DFT results

[r2SCAN with HSE06 band edges] Al2Mg3Si3O12 [Ia-3d], Li at the Mg position (remark: further charges may be stable): emission bandwidth at 300 K for electron capture by a center of charge 0 = 0.91 eV
[r2SCAN with HSE06's shift] zirconium yttrium oxide glass (Zr0.93Y0.07O1.965) (remark: a learned potential made the glass): theoretical optical band gap E_g from the Tauc plot = 5.10 eV, refractive index n at λ = 633 nm = 2.194
[HSE06] Mo2SeS3 [P3m1], Mo vacancy, site 1b at 1/3 2/3 0.49: (-/0) CTL above the VBM = 0.56 eV, (-/0) CTL below the CBM = 0.61 eV
[r2SCAN] Zn3CdS4 [Amm2]: softest optical mode frequency at q = 0 (negative if unstable) = 51.02 cm⁻¹, average ε_∞ = 5.473, directionally averaged long-wavelength refractive index = 2.339